Calculated properties

When orthorhombic K2P2Si in Ibam is calculated with DFT-r2SCAN, the unit cell volume is 543.4 Å³ and the number of atoms in the cell is 20.
When tetragonal Be2Cl6Mg in P-4n2 is calculated with DFT-PBE, the unit-cell volume (18 atoms) is 483.3 Å³.
When tetragonal O2SnZn in P4mm is calculated with optB88-vdW, the conventional cell volume is 69.09 Å³, the number of atoms in the cell is 4 and the volume per atom is 17.27 Å³.
When K5Mo11O31 in Pm is calculated with r2SCAN+U, the conventional cell volume is 598.3 Å³, the number of atoms in the cell is 47 and the volume per atom is 12.73 Å³.